* rhombohedral NaLuS$_2$ (No. 166): SevenNet-0 (machine-learned potential) cell volume (hexagonal axes) 263.7 Å³, number of formula units Z 3, volume per atom 21.98 Å³
* trigonal VSi$_5$C$_6$ (No. 156): hybrid DFT (HSE06) unit cell volume (Z = 1) 125.9 Å³
* InAl3PSb3 (R3m): hybrid DFT (HSE06) conventional cell volume (hexagonal axes) 675.7 Å³, number of formula units Z 3
* orthorhombic TcRu$_2$ (No. 63): DFT (r2SCAN) unit cell volume 164.4 Å³, number of atoms in the cell 12, volume per atom 13.70 Å³
* Tl2AgAlF6 (Fm-3m): hybrid DFT (HSE06) volume of the conventional unit cell (Z = 4) 635.6 Å³, volume per atom 15.89 Å³
* monoclinic Cd$_5$ZnSe$_4$Te$_2$ (No. 8): CAM-B3LYP unit cell volume (24 atoms) 721.5 Å³, volume per atom 30.06 Å³
* AuRhS2 (C2/c): DFT (r2SCAN) unit cell volume 295.7 Å³, number of formula units Z 4
* tetragonal Mg$_2$SeTe (No. 123): DFT (r2SCAN) cell volume 93.83 Å³, number of formula units Z 1
* Cs3Cd2Cl7 (I4/mmm): DFT-PBEsol volume of the unit cell (24 atoms) 737.7 Å³
* Cu3AsSe3 (R3c): DFT-PBEsol cell volume V (hexagonal axes) 783.1 Å³, number of atoms in the cell 42
* rock salt SnTe (No. 225): DFT (LDA) unit cell volume 242.2 Å³, number of formula units Z 4
* ReO2 (Fm-3m): DFT-PBE cell volume V (Z = 4) 117.6 Å³
* AgLaOS (P4/nmm): hybrid DFT (HSE06) volume of the unit cell 150.7 Å³, number of atoms in the cell 8
* tetragonal Zr$_3$MoCo$_2$Cu$_2$ (No. 99): DFT-PBEsol unit cell volume (8 atoms) 122.3 Å³, volume per atom 15.29 Å³
* orthorhombic CeCrB$_4$ (No. 55): DFT (r2SCAN) cell volume 246.2 Å³, number of formula units Z 4, volume per atom 10.26 Å³
* TaNi3 (Fmmm): DFT (LDA) conventional cell volume 184.9 Å³, number of formula units Z 4, volume per atom 11.55 Å³
* hexagonal ScCuPb (No. 186): DFT (r2SCAN) cell volume V (6 atoms) 120.2 Å³
* tetragonal PbLaO$_2$Br (No. 107): DFT (r2SCAN) unit cell volume 222.6 Å³, number of atoms in the cell 10
* tetragonal FePt$_3$ (No. 123): EAM (force field) cell volume (Z = 1) 55.67 Å³
* rhombohedral Sc$_3$GaN$_4$ (No. 166): DFT-PBEsol conventional cell volume (hexagonal axes) 257.8 Å³, number of formula units Z 3
* orthorhombic GaSeF (No. 58): rev-vdW-DF2 unit cell volume 234.9 Å³, number of atoms in the cell 12
* Zr2GaN (Cm): DFT-PBEsol cell volume 126.2 Å³, number of atoms in the cell 8
* rhombohedral Cu$_2$Pb$_3$Se$_2$Te$_3$ (No. 160): r²SCAN+rVV10 cell volume V (hexagonal axes) 779.3 Å³, number of atoms in the cell 30
* orthorhombic Mo$_2$C (No. 62): DFT-PBEsol unit cell volume (Z = 4) 146.0 Å³